DFT results

Q: What does r²SCAN+rVV10 give for CdHg4Te5 (cadmium mercury telluride) (I-4m2, tetragonal)?
A: The unit cell volume is 699.2 Å³ and the number of formula units Z is 2.

Q: What does r²SCAN give for Mg2Pd3Sb (magnesium palladium antimonide) (P-3m1, trigonal)?
A: The volume of the unit cell (Z = 1) is 99.42 Å³ and the volume per atom is 16.57 Å³.

Task: estimate the MACE-MPA-0 (machine-learned potential) result for Ag2 Ge1 Hg1 S2 Te2 (C2, monoclinic).
Answer: unit cell volume (16 atoms) 452.8 Å³

Task: estimate the SevenNet-l3i5 (machine-learned potential) result for intermetallic Nb3Zn (Pmm2, orthorhombic).
Answer: volume of the conventional unit cell 70.86 Å³ and number of atoms in the cell 4

Task: estimate the SevenNet-l3i5 (machine-learned potential) result for intermetallic SrCaCuGa (R3m, rhombohedral).
Answer: cell volume (hexagonal axes) 387.0 Å³ and number of formula units Z 3

Q: What does SevenNet-l3i5+D3(BJ) (machine-learned potential) give for Sb2 Se2 Te1 (R3m, rhombohedral)?
A: The unit-cell volume (hexagonal axes, 15 atoms) is 415.0 Å³.

Q: What does PET-OMAD-S (machine-learned potential) give for Ba2RhNbO6 (barium rhodium niobium oxide) (Fm-3m, cubic)?
A: The volume of the unit cell is 521.4 Å³ and the number of atoms in the cell is 40.

Q: What does r²SCAN give for wurtzite indium monophosphide (P6_3mc, hexagonal)?
A: The unit cell volume is 102.9 Å³ and the number of formula units Z is 2.

Task: estimate the r²SCAN result for Ti5In2Sb (titanium indium antimonide) (I4/mmm, tetragonal).
Answer: cell volume 292.8 Å³ and number of atoms in the cell 16

Task: estimate the r²SCAN result for triple perovskite LiBa3Os2O9.
Answer: conventional cell volume 411.9 Å³ and number of atoms in the cell 30

Q: What does r²SCAN give for intermetallic SrCaCu10 (Pmmm, orthorhombic)?
A: The unit cell volume is 182.3 Å³ and the number of formula units Z is 1.

Q: What does PBE give for gallium(III) antimonide (GaSb) (P6_3/mmc, hexagonal)?
A: The unit cell volume (4 atoms) is 99.09 Å³.